Simulation summary

| Formula | Space group | Method | Volume of the unit cell (Z = 4) [Å³] |
|---|---|---|---|
| SiBr4 | P21/c | CHGNet 0.3.0+D3(BJ) (machine-learned potential) | 621.5 |